r2SCAN run on RhNiSrGe2 (P4/nmm, tetragonal) finished: Ge 4p orbital occupancy per atom = 3.1, germanium 4p band centre (filled states only, Fermi level at zero) = -3.16 eV
r²SCAN+U run on Fe12Sb2O21 (P2/c, monoclinic) finished: magnetization M = 0.00 Bohr magnetons per atom
r2SCAN run on HfEuO3 (Imma, orthorhombic) finished: magnetization M = 1.40 Bohr magnetons per atom
r2SCAN run on Zn2PtNi (P4/mmm, tetragonal) finished: spectral extent of optical hyperbolicity = 0.00 eV, average interband dielectric loss factor ε″ over the 800–2500 nm band = 18
r²SCAN+SOC run on Sr2YBiO6 (R-3) finished: spin-orbit-induced spin splitting in the valence band = 0.00 meV, valence-band spin-splitting strength α_v = 0.00 eV Å, spin splitting of the conduction band = 0.00 meV, k-linear conduction-band spin-splitting coefficient = 0.00 eV Å
r²SCAN+rVV10 run on (01-12) L11 CuNi surface finished: surface energy = 2.21 J/m²
r2SCAN run on calcium monosulfide (P6_3/mmc, hexagonal) finished: average atomic basin volume of calcium from Bader analysis = 13.4 Å^3, average atomic basin volume of sulfur from Bader analysis = 33.4 Å^3
r2SCAN run on Nb2WGe2Si4 (C2/m, monoclinic), +3% axial strain along [001] at fixed cross-section finished: ⟨d_NN⟩ = 2.672 Å, minimum first-shell coordination distance d_min of W = 2.672 Å, longest W bond length in the first coordination shell = 2.818 Å